Calculations on Co3PtGe4 (cobalt platinum germanide) (C2/m) (on the lattice of Co3NiGe4) with LDA yield an electronic density of states near the Fermi level (within about 0.2 eV) of 0.467 states/eV per atom.